First-principles data

layered alpha-LiAlO2 by SevenNet-0+D3(BJ) (machine-learned potential) => unit cell volume (hexagonal axes) 96.12 Å³, number of formula units Z 3
TiNbO4 (I-4m2) by PBEsol => unit cell volume (12 atoms) 145.6 Å³
Na4V2(PO4)3 (R-3c) by r2SCAN => unit cell volume (hexagonal axes) 1470 Å³, number of formula units Z 6
LiNi3O4 (Immm) by r²SCAN+U => unit cell volume 281.9 Å³, number of atoms in the cell 32, volume per atom 8.810 Å³
Heusler Co2MnSi (Fm-3m) by r2SCAN => unit cell volume 173.9 Å³, number of formula units Z 4, volume per atom 10.87 Å³
Ta4CN3 (Cmmm) by PBE => unit cell volume (Z = 2) 174.9 Å³
LuCuTe2 (P21/m) by r2SCAN => unit cell volume 217.2 Å³, number of formula units Z 2, volume per atom 27.15 Å³
Nb3Si5C4Ge4 (Pm) by PET-OMat-S (machine-learned potential) => unit cell volume 227.6 Å³, number of atoms in the cell 16
BeCd4S2Se3 (R3m) by PET-OMat-S (machine-learned potential) => unit cell volume (hexagonal axes, Z = 3) 777.8 Å³
AlZrTe3Cl (P-3m1) by r²SCAN+D4 => unit cell volume (Z = 2) 383.2 Å³, volume per atom 31.93 Å³
RbAuSeS2 (C2/c) by r2SCAN => unit cell volume 584.6 Å³, number of atoms in the cell 20
rhombohedral LaCoO3 by r2SCAN => unit cell volume (hexagonal axes, 30 atoms) 330.8 Å³, volume per atom 11.03 Å³
Ta8CoSi3 (P4/nnc) by r2SCAN => unit cell volume 380.6 Å³, number of atoms in the cell 24
Pd4CuIn5 (P3m1) by PBEsol => unit cell volume 181.1 Å³, number of formula units Z 1, volume per atom 18.11 Å³
Rb2AuAs (Cmcm) by PET-OMAD-S+D3(BJ) (machine-learned potential) => unit cell volume 463.9 Å³, number of formula units Z 4
C5H10N2Cl2 (Pbcn) by r²SCAN+D4 => unit cell volume 817.0 Å³, number of atoms in the cell 76